Computed values

At the r2SCAN meta-GGA level, Ag2CdGeS4 (No. 33) shows a highest electromechanical coupling k² in the thickness-shear mode of 5.3 %, a highest transverse thin-film piezoelectric coefficient e_31,f of 0.47 C m⁻² and a largest energy harvesting figure of merit e_31,f²/ε of 2.6 GPa.
At the r2SCAN+rVV10 level, a CdS(11-20) [P6_3mc]/CuBSe2(110) [I-42d] stack shows a work of separation of 0.273 J/m², a shortest interatomic distance across the interface of 1.89 Å and an interface dipole potential of 0.0904 eV.